Simulation summary

At the r²SCAN level, GaAuSe2 (P4_2/m, No. 84) (+1% biaxial strain in the (110) plane) shows an energy relative to the unstrained cell of 0.647 meV/atom and a mean in-plane stress, positive in tension of 0.334 GPa.
According to r2SCAN with HSE06 band edges, the a-ZrO2/V3Ti interface (remark: a learned potential made the glass; doubtful) has a hole barrier of 4.05 eV.